Computed values

spinel Cr₂CoO₄ was studied in optB88-vdW, where its unit-cell volume (Z = 8) equals 576.2 Å³.
Within HSE06, trigonal Al₂Ga₂Zn₂As₄SeS (space group P3m1) is found to have a conventional cell volume (12 atoms) of 270.8 Å³.
orthorhombic Pb₂CaTe₃ (space group Immm) was studied in HSE06, where its unit cell volume (12 atoms) equals 408.9 Å³.
Within PET-OMat-S (machine-learned potential), Ga3PAsSb (space group Imm2) is found to have a cell volume V of 297.2 Å³ and a number of atoms in the cell of 12.
monoclinic GdLiO₂ (space group P2₁/c) was studied in r²SCAN, where its unit cell volume equals 202.6 Å³, its number of atoms in the cell equals 16 and its volume per atom equals 12.66 Å³.
Within PBE, trigonal MgCd₂S₂Se (space group P3m1) is found to have a unit cell volume of 157.6 Å³ and a number of formula units Z of 1.
tetragonal NaInO (space group P4/mmm) was studied in PBE, where its unit cell volume equals 52.35 Å³, its number of formula units Z equals 1 and its volume per atom equals 17.45 Å³.
MnFePt (space group Fmm2) was studied in PBE, where its volume of the unit cell equals 156.5 Å³ and its number of atoms in the cell equals 12.
tetragonal ZnRh₂B₂ (space group I4/mmm) was studied in revTPSS, where its cell volume (10 atoms) equals 106.8 Å³.
rhombohedral ordered PbS₀.₇₅Se₀.₂₅ (space group R3m) was studied in PBEsol (remark: doubtful: the cells may differ in a second way, such as a distortion that only some of them made, so their differences needn't come from the stated change), where its unit cell volume (hexagonal axes) equals 674.9 Å³ and its number of atoms in the cell equals 24.
Ga5P4Sb (space group Imm2) was studied in PBEsol, where its volume of the conventional unit cell equals 430.7 Å³, its number of formula units Z equals 2 and its volume per atom equals 21.54 Å³.
Within PET-OMat-S+D3(BJ) (machine-learned potential), rhombohedral InNi₂Ti₂P (space group R3m) is found to have a unit cell volume (hexagonal axes) of 272.4 Å³ and a number of formula units Z of 3.
Within PET-MAD-S 1.6 (machine-learned potential), monoclinic Ga₂In₂N₃Sb (space group Pm) is found to have a unit-cell volume of 131.4 Å³, a number of formula units Z of 1 and a volume per atom of 16.43 Å³.
Within PBEsol, rhombohedral TlLaSe₂ (space group R3̄m) is found to have a cell volume V (hexagonal axes, 12 atoms) of 369.6 Å³.
orthorhombic SnHf₃O₈ (space group C222) was studied in r²SCAN, where its unit cell volume equals 331.6 Å³ and its number of formula units Z equals 2.
orthorhombic Hf₂CO₂ (space group Pmn2₁) was studied in r²SCAN+rVV10, where its conventional cell volume equals 986.4 Å³, its number of formula units Z equals 16 and its volume per atom equals 12.33 Å³.